CaAu₄Bi₄ [I4/m] | DFT (LDA) | conventional cell volume: 455.7 Å³ | number of formula units Z: 2